Simulation summary

[r2SCAN with HSE06 band edges] AuIn₂/O-terminated diamond(100) (remark: this method failed its lab check): electron barrier = 2.76 eV, hole barrier = 2.54 eV
[DFT-r2SCAN] strontium copper zirconium selenide Sr₂Cu₂ZrSe₅ (C2/m), (101̄) surface, terminated by Cu over Se: surface energy = 0.27 J/m²
[DFT-r2SCAN] Pd₆Cu₂Ga intermetallic (Fmmm): bulk modulus = 174 GPa
[r2SCAN with spin–orbit coupling] barium bismuth oxide BaBi₂O₆ (P3̄1m), free holes: highest power factor over relaxation time (300 K) = 28 ×10¹⁰ W/(m K² s), highest power factor over relaxation time (600 K) = 31 ×10¹⁰ W/(m K² s), highest power factor over relaxation time (900 K) = 30 ×10¹⁰ W/(m K² s)
[BLYP] lanthanum yttrium nickel germanide LaYNi₂Ge₄ (Amm2), +1.5% (001) biaxial strain: density of states within about 0.2 eV of the Fermi level = 0.463 states/eV per atom
[DFT-r2SCAN] sodium lithium protactinium sulfide Na₂LiPaS₄ (P2/m): field gradient Vzz (Li) = -0.026 ×10²¹ V/m², field gradient's asymmetry (Li) = 0.77, quadrupole coupling size (Li) = 0.025 MHz, highest NQR line (Li) = 0.014 MHz, field gradient Vzz (Pa) = 24.1 ×10²¹ V/m², field gradient's asymmetry (Pa) = 0.92
[DFT-r2SCAN] CoPd3As2 (Ibam): states at the Fermi level = 0.38 per eV per atom
[DFT-HSE06] BaSi(BO₃)₂ (R3̄): theoretical least direct gap = 6.75 eV
[r2SCAN+U+rVV10] calcium chromium fluoride CaCr₂F₁₂ (P1̄): hole mass within layers = 21 m_e, hole density of states mass = 12 m_e, effective density of valence states at 300 K = 1.1e+21 per cm³, distance to the next valence band of its spin = 0.04 eV, distance to the valence top of the other spin = 1.42 eV
[DFT-r2SCAN] yttrium tin germanide YSnGe₂ (P4/mmm): states at Fermi level with spin-orbit coupling = 0.47 per eV per atom
[DFT-r2SCAN] Ca₆PdAu₅ intermetallic (Cmmm): permittivity at 633 nm (ε1) = -5.5, permittivity at 633 nm (ε2) = 7.7
[r2SCAN+U] LiMnF₄·H₂O (Pnma): net magnetic moment = 0.44 μB per atom
[r2SCAN with spin–orbit coupling] Ba6SbAs2P (P21/c): valence spin splitting = 0.00 meV, valence spin splitting coefficient α = 0.00 eV Å, conduction spin splitting = 0.00 meV, conduction spin splitting coefficient α = 0.00 eV Å
[OFR2] Pd3Ag2Pb (Cmmm): volume = 16.7 Å³ per atom
[DFT-r2SCAN] strontium calcium arsenide SrCaAs₂ (P6̄2m): powder d = 2.68 pm/V, largest d with pump and harmonic polarised alike = 3.88 pm/V, Miller ratio = 0.009 pm/V
[DFT-r2SCAN] indium vanadium fluoride In₂VF₆ (P2₁/c): formation energy = -2.62 eV per atom